{"compound": "W2B", "space_group": "I4/m", "method": "r²SCAN", "volume of the conventional unit cell [Å³]": 147.2, "number of formula units Z": 4}
{"compound": "InGa2Sb3", "space_group": "P3m1", "method": "r2SCAN+rVV10", "cell volume V (Z = 1) [Å³]": 183.7, "volume per atom [Å³]": 30.62}
{"compound": "Ga3CrTe5", "space_group": "P3m1", "method": "r2SCAN+rVV10", "cell volume [Å³]": 265.4, "number of formula units Z": 1}
{"compound": "Bi2TiWO8", "space_group": "P2221", "method": "r²SCAN", "cell volume V [Å³]": 320.6, "number of atoms in the cell": 24}